r2SCAN+rVV10 gives Cs2I5In (space group I4mm) an electron density of states mass of 0.43 m_e, an effective density of conduction states at 300 K of 7.2e+18 per cm³, a distance to the next conduction band of 2.00 eV, a hole mass of 1.8 m_e, a hole density of states mass of 4.3 m_e and an effective density of valence states at 300 K of 2.2e+20 per cm³.
r2SCAN+rVV10 predicts that Fm-3m VN(100)/I4/mmm Ba2SnO4(001) has a shortest distance across of 2.38 Å and an interface dipole of 2.32 eV.
r2SCAN+rVV10 gives AgRbS (space group Cmcm) a field gradient Vzz (Rb) of -4.75 ×10²¹ V/m², a field gradient's asymmetry (Rb) of 0.35, a quadrupole coupling size (Rb) of 15.3 MHz, a highest NQR line (Rb) of 7.83 MHz, a field gradient Vzz (Ag) of -23.2 ×10²¹ V/m² and a field gradient's asymmetry (Ag) of 0.01.
r²SCAN gives AlIrRuZr (space group F-43m) a distance to the next valence band of 0.00 eV.
r2SCAN+rVV10 gives Rb2LiYSb2 (space group Ibam) an electron mass (along c) of 0.67 m_e, an electron mass (along a) of 1.7 m_e and an electron mass (along b) of 8.6 m_e.
GGA-PBEsol predicts that the (010) surface of MoPt5 (space group Cmmm) (17.7 Å film) has a surface energy of 1.99 J/m2.
PET-OMat-S (machine-learned potential) predicts that FeN4Ru (space group P2/m) ((1+1) SL) has a formation energy of 0.21 eV/atom.
HSE06 gives Ge3HfO8 (space group P2/c) a computed least direct gap of 4.76 eV.
r2SCAN+rVV10 gives Ba3YScS6 (space group R-3c) a mean on site force constant (Ba) of 73 N/m, a mean on site force constant (Y) of 145 N/m, a mean on site force constant (Sc) of 149 N/m and a mean on site force constant (S) of 94 N/m.
r²SCAN predicts that Cu2NbSb6Ta3 (space group Fmm2) has a density of states within about 0.4 eV of the Fermi level of 0.509 states/eV per atom and an energy of mixing from CuNb2Sb3 and CuTa2Sb3 in the P-4m2 structure of -0.937 meV/atom.
r2SCAN with HSE06 band edges gives Li(Pt) in I6Li2O18Pt (space group P3) (chemical potential limit: equilibrium with host decomposition phases) (remark: further charges may be stable) a formation energy with Fermi level at valence band top (charge -1) of 4.04 eV, a formation energy with Fermi level at valence band top (charge -2) of 5.18 eV and a formation energy with Fermi level at valence band top (charge -3) of 6.68 eV.
r2SCAN+rVV10 gives R-3m CdCl2(0001)/P-4m2 AlGaAs2(112) [zincblende (110)] a work of separation of 0.177 J/m², a shortest distance across of 3.58 Å and an interface dipole of -0.0421 eV.
HSE06 + SOC gives hole carriers in Bi4Sc2Sr3 (space group C2/m) a Seebeck coefficient at 300 K (doping 1e+18 per cm³) of 494 μV/K, a Seebeck coefficient at 300 K (doping 1e+19 per cm³) of 299 μV/K, a Seebeck coefficient at 300 K (doping 1e+20 per cm³) of 128 μV/K and a Seebeck coefficient at 300 K (doping 1e+21 per cm³) of 27 μV/K.
r²SCAN gives AlNi2Pt (space group I-4m2) (remark: doubtful) a lowest optical phonon at the zone centre (negative if imaginary) of -223.3 cm⁻¹.
rSCAN gives F8TlV (space group Amm2) (+2% uniaxial deformation along [001], cell otherwise fixed) (remark: doubtful) a hole mass (harmonic mean over directions) of 0.933 m_e.
HSE06 predicts that Sc(Ti) in ordered Hf0.5Ti0.5Zn (space group P4/mmm) (site fraction 1/8) (remark: doubtful: it includes the strain energy of another functional's geometry) has a substitution energy of -0.16 eV.
r2SCAN+U predicts that Ca2MoO6Ta (space group C2/m) has a largest spin moment within a sphere of 1.68 μB.
HSE06 gives H(i) in Bi10Mo3O24 (space group C2) a transition level above valence band (+1/0) of 2.94 eV, a transition level below conduction band (+1/0) of 0.87 eV, a transition level above valence band (0/-1) of 3.29 eV and a transition level below conduction band (0/-1) of 0.52 eV.
r²SCAN predicts that IrScSn(10-10) surface (space group P-62m) (film thickness 13.0 Å) has a mean distance to the nearest neighbour of 2.716 Å, a distance between the film's outermost nuclei of 11.22 Å and a shortest distance between two atoms of 2.683 Å.
r²SCAN gives Ba2BiIn3Pd4 (space group P-4m2) an interband ε2 (0.5 eV) of 71, an interband ε2 (0.75 eV) of 42, an interband ε2 (1 eV) of 36, an interband ε2 (1.25 eV) of 39, an interband ε2 (1.5 eV) of 26 and an interband ε2 (2 eV) of 8.5.
HSE06 gives chalcopyrite-ordered GaSb0.5As0.5(001) surface (terminated by a half-occupied layer of Ga, with SbAs beneath, from the bulk band edges) a surface electron affinity of 3.64 eV.
r2SCAN+rVV10 gives Fm-3m K2SiF6(111) on C2/c Nb2O5(100) a work of separation of 0.367 J/m², a shortest distance across of 2.57 Å and an interface dipole of -0.956 eV.
r2SCAN+U gives MoNiO3 (space group P1) a computed least direct gap of 1.27 eV.
r²SCAN gives ordered Hf0.25Ti0.75Mn (space group P4/mmm) a plasma frequency of 5.43 eV, a rms Fermi velocity of 3.74 ×10⁵ m/s, a resistivity times mean free path of 7.23 ×10⁻¹⁶ Ω m², a lowest plasma frequency of 5.37 eV, a highest plasma frequency of 5.47 eV and a resistivity times mean free path along best axis of 6.98 ×10⁻¹⁶ Ω m².
PBEsol+DMFT at 600 K predicts that Ba4Nb3O10 (space group I4/mmm) has a magnetic ions' share of the states at the poorer edge of the gap by DMFT, taken as 0 if there is no gap or a wide band sets it of 0.00 %.
r2SCAN+rVV10 gives melt-quenched amorphous Hf0.65Al0.2Si0.15O0.76N0.76 (remark: a learned potential made the glass) an electronic dielectric constant of 5.18 and a static dielectric constant of 21.9.
HSE06 predicts that Na2BrF8 (space group C2/m) has a computed least direct gap of 3.67 eV.
r²SCAN predicts that AlPd2SrZn (space group I-4m2) has a field gradient Vzz (Al) of -0.68 ×10²¹ V/m², a field gradient's asymmetry (Al) of 0.00, a quadrupole coupling size (Al) of 2.42 MHz and a highest NQR line (Al) of 0.726 MHz.
r²SCAN gives CeRhSi3(100) surface (space group I4mm) (CeRhSi3-terminated, with CeRhSi3 beneath) a moment within spheres of topmost atoms (Ce) of 0.98 μB.
HSE06 + SOC predicts that hole carriers in Cu2O2SSeY2 (space group P4mm) has a Seebeck coefficient at 900 K (doping 1e+18 per cm³) of 738 μV/K, a Seebeck coefficient at 900 K (doping 1e+19 per cm³) of 540 μV/K, a Seebeck coefficient at 900 K (doping 1e+20 per cm³) of 344 μV/K and a Seebeck coefficient at 900 K (doping 1e+21 per cm³) of 160 μV/K.
r2SCAN+rVV10 gives SnS/GeBi2Te4 bilayer a binding energy of 18.4 meV/Å², a spacing of 3.37 Å and an interface dipole of -0.0661 eV.
r²SCAN gives N4NbZr3 (space group R-3m) a field gradient Vzz (Nb) of -0.57 ×10²¹ V/m², a field gradient's asymmetry (Nb) of 0.00, a quadrupole coupling size (Nb) of 4.38 MHz and a highest NQR line (Nb) of 0.730 MHz.